DFT results

Q: What does r2SCAN give for CaC2O2N2 (calcium cyanate) (No. 161)?
A: The mean on site force constant (Ca) is 102 N/m, the mean on site force constant (C) is 861 N/m, the mean on site force constant (O) is 382 N/m and the mean on site force constant (N) is 614 N/m.

Q: What does r2SCAN give for BaAl4Sb2O12 (I4/m)?
A: The mean on site force constant (Ba) is 77 N/m, the mean on site force constant (Al) is 318 N/m, the mean on site force constant (Sb) is 654 N/m and the mean on site force constant (O) is 270 N/m.